r²SCAN run on rhombohedral Tm2Fe17C3 (thulium iron carbide) (R-3m, rhombohedral) finished: Tm 5d contribution to N(EF) in states per eV per Tm atom = 0.49, Fe 3d contribution to N(EF) in states per eV per Fe atom = 0.41, C 2p contribution to N(EF) in states per eV per C atom = 0.62